| Crystal | Symmetry | Method | Result |
|---|---|---|---|
| Ag2HgSiOTe3 | Cm | HSEsol+SOC | conventional cell volume (Z = 2) 439.3 Å³ |
| Ba8IrV15O40(SeO3)8 | #6 | r2SCAN | cell volume 1345 Å³; number of formula units Z 1 |
| Zr2GeAs3 | P-4m2 | r2SCAN | unit cell volume (6 atoms) 114.3 Å³ |
| MoAs | P63/mmc | PBEsol | volume of the conventional unit cell 63.37 Å³; number of atoms in the cell 4 |
| Ti4MoN5 | #166 | PBE | volume of the conventional unit cell (hexagonal axes) 290.7 Å³; number of atoms in the cell 30; volume per atom 9.691 Å³ |
| Ta2CoRu5 | I4/mmm | HISS | unit cell volume (16 atoms) 220.4 Å³ |
| Sn3S2Se4 | Cm | PBE+D3(BJ) | unit-cell volume (18 atoms) 442.2 Å³ |
| Y2PtIn | #123 | r2SCAN | unit cell volume (Z = 1) 96.00 Å³; volume per atom 24.00 Å³ |